Calculated properties

Compound & Symmetry & System & Functional & Remark & Result & expt. \\
\hline
InAlO3 & C2/m & neutral In-on-Al antisite, 30-atom cell, from the pure elements & SevenNet-0 (machine-learned potential) & - & E$_{form}$ 4.19 eV & - \\
CrSe$_2$ & - & isolated sheet, untwisted bilayer, Se over a subsurface Se site of the other layer & r2SCAN+rVV10 & - & electronic density of states near the Fermi level (within about 0.2 eV) 0.593 states/eV per atom; spin polarization near E$_F$ 57.58 %; maximum local spin moment 2.634 Bohr magnetons; bilayer binding energy 0.398 J/m² & - \\
HfO2 & P42/nmc & neutral O vacancy, under +3% of biaxial strain in the (001) plane, 24-atom cell, O-rich & WC & doubtful: it includes the strain energy of another functional's geometry & E$_{form}$ 6.65 eV & - \\
vacancy-ordered double perovskite K$_2$PdCl$_6$ & Fm$\bar{3}$m, #225 & - & HSE06 under pressure (with r2SCAN+rVV10's cells and pressures) & - & HSE06 band gap volume deformation potential 2.11 eV; change in the lowest direct HSE06 energy gap per unit volumetric strain 2.05 eV & - \\
MgNi$_2$Ga$_2$Bi & P$\bar{3}$m1, #164 & - & DFT-r2SCAN & - & mass density 7.45 g cm⁻³; signed distance to the hull of all other phases (positive above) 85 meV per atom; cohesive energy (E$_{coh}$) 3.43 eV atom⁻¹; density of states at the Fermi energy 0.37 per eV per atom & - \\
Pb2YF7 & Immm & - & DFT-PBE & - & mass density 7.07 g cm⁻³; signed distance to the hull of all other phases (positive above) 64 meV per atom; cohesive energy (E$_{coh}$) 4.83 eV atom⁻¹ & - \\
Cu3Au-type HfPt$_3$ & - & - & DFT-PBE & - & formation energy from the elements -1.07 eV atom⁻¹ & HfPt3 (P63/mmc): formation enthalpy -513 kJ/mol (298 K) \\
PbCl$_2$ & Fm$\bar{3}$m, #225 & - & DFT-PBE & - & ν$_{VRH}$ 0.364; aggregate compressional wave velocity V$_P$ 3.154 km s⁻¹; v$_t$ (polycrystal) 1.456 km s⁻¹; Debye temperature Θ$_D$ from the average sound velocity 158.4 K & PbCl2 (orthorhombic, Pnma): Poisson's ratio 0.342 (298 K, Hill average of single-crystal constants, Brillouin scattering elastic constants), longitudinal speed of sound 2.698 km/s (298 K, isotropic Hill average from single-crystal constants, Brillouin scattering elastic constants), transverse speed of sound 1.323 km/s (single crystal, 298 K, isotropic Hill average from single-crystal elastic constants, Brillouin scattering), Debye temperature 148.7 K (single crystal, 298 K, from elastic constants, isotropic Hill average from single-crystal elastic constants, Brillouin scattering) \\
AlTaO$_4$ & P2/c, #13 & - & DFT-PBEsol & - & mass density 7.49 g cm⁻³ & AlTaO4 (alumotantite, Pbcn): density 7.47 g/cm³ \\
RbKWO$_4$ & C2/m, #12 & - & DFT-r2SCAN & - & electron self-trapping energy 0.94 eV; electron polaron level depth (E$_{CBM}$ − ε$_{pol}$) 2.52 eV; E$_{CBM}$ − E$_{level}$ for an electron self-trapped on tungsten 2.52 eV & - \\
Li$_2$SiO$_3$ & Cmc2$_1$, #36 & - & DFT-HSE06 & - & calculated E$_g$ (direct) 7.49 eV; mass density 2.54 g cm⁻³; signed distance to the hull of all other phases (positive above) -38 meV per atom & density 2530 kg/m³, or 2.53 g/cm³ (298 K, theoretical density) \\
HgTiO3 & R3c & - & DFT-HSE06 & - & calculated bandgap 2.79 eV & - \\
Cs$_3$SbO$_4$ & I$\bar{4}$3m, #217 & - & the Bethe-Salpeter equation (on r2SCAN's bands) & - & Bethe-Salpeter binding energy E$_b$ of the first singlet exciton 1.444 eV; energy offset ΔE of the lowest optically bright exciton from the lowest singlet state 316 meV; total oscillator strength f$_{tot}$ of the first bright exciton 3.59 per nm³; ΔE$_{ST}$ 387.0 meV & - \\
rutile OsO$_2$ & - & - & DFT-PBEsol & - & lattice parameter a 4.455 Å; c-axis lattice parameter 3.180 Å; mass density 11.69 g cm⁻³; nearest-neighbor distance averaged over all atoms 1.946 Å; minimum first-shell distance around Os 1.946 Å; maximum first-shell bond length around osmium 1.995 Å & a = 4.51, c = 3.19 Å (tetragonal), density 11.4 g/cm³ (rutile) \\
rhombohedral GaF$_3$ & - & - & GLLB-SC & - & calculated smallest direct gap 8.988 eV & band gap 9.8 eV \\
LaThN2I & I4mm & - & r2SCAN+rVV10 & - & mass density 7.31 g cm⁻³; signed distance to the hull of all other phases (positive above) -56 meV per atom; cohesive energy (E$_{coh}$) 6.25 eV atom⁻¹ & - \\
TlLuTe$_2$ & R$\bar{3}$m, #166 & - & DD-r2SCANH with spin-orbit coupling & - & calculated bandgap 1.05 eV & - \\
Li2PtP & P63/mmc & - & DFT-PBEsol & - & calculated bandgap 0.00 eV & - \\
Nb$_2$SiC & P4/mmm, #123 & +1% (001) biaxial strain & MACE-MPA-0 (machine-learned potential) & - & elastic strain energy 4.392 meV per atom; mean biaxial stress (tension positive) 4.905 GPa & - \\
Cr$_3$GeN & P$\bar{4}$2$_1$m, #113 & - & DFT-PBEsol & - & mass density 7.45 g cm⁻³; density of states at the Fermi energy 0.78 per eV per atom & - \\
Mn$_6$FeIrGe & Pmn2$_1$, #31 & - & DFT-r2SCAN & - & cell volume per atom 13.7 Å³/atom & - \\
Ba$_2$NiTe$_4$ & Immm, #71 & - & the learned potential PET-OMATPES, at its own relaxed structure and not DFT's & - & V$_0$ (MLIP-relaxed structure) 37.14 Å³/atom; MLFF-predicted E$_{form}$ after MLFF relaxation -1.227 eV atom⁻¹; ML-potential decomposition energy (negative if stable, all structures relaxed with the same potential) 125 meV per atom & - \\
Ga$_2$NP & P3m1, #156 & - & DFT-PBE & - & lattice parameter a 3.554 Å; c-axis lattice parameter 5.902 Å; mass density 4.744 g cm⁻³; nearest-neighbor distance averaged over all atoms 2.089 Å; average Ga nearest-neighbor distance 2.052 Å & - \\
Na$_2$O$_2$ & Pa$\bar{3}$, #205 & - & r2SCAN+rVV10 & - & formation energy from the elements -1.16 eV atom⁻¹ & Na2O2 (P-62m): formation enthalpy -510.9 kJ/mol (298 K) \\